Calculated properties

DFT-r2SCAN gives a thin film exposing the (110) face of AlCe (≈9 Å thick, Ce → Y substitution at the outermost Ce sites) (remark: doubtful) a vacuum work function of 2.93 eV.
r²SCAN+rVV10 predicts that AsCuGeTe(10-11) [R3m] (terminated by half a plane of Cu over As) has a vacuum work function of 5.11 eV.
DFT-r2SCAN gives the (100) surface of La3Mg4Zn4 [Immm] (ending in La3Mg4Zn4 over La3Mg4Zn4) a vacuum work function of 3.26 eV.
TM gives LaPd$_2$Sn$_2$(010) [C2/m] (10.2 Å thick film) a vacuum work function of 3.90 eV.